Simulation summary

Calculations on Tl2Zn2Si8O19 (C2) with r2SCAN meta-GGA yield a field gradient Vzz (Tl) of -4.66 ×10²¹ V/m², a field gradient's asymmetry (Tl) of 0.48, a field gradient Vzz (Zn) of -5.23 ×10²¹ V/m², a field gradient's asymmetry (Zn) of 0.63, a quadrupole coupling size (Zn) of 15.4 MHz and a highest NQR line (Zn) of 4.35 MHz.
Calculations on YF3(001) covered by Ta(110) with r2SCAN+rVV10 (remark: this method failed a lab check: a work of adhesion's change between two substrates) yield a work of separation of 1.12 J/m², a work of adhesion (at most twice the metal's surface energy) of 1.12 J/m² and a contact angle of 128 degrees.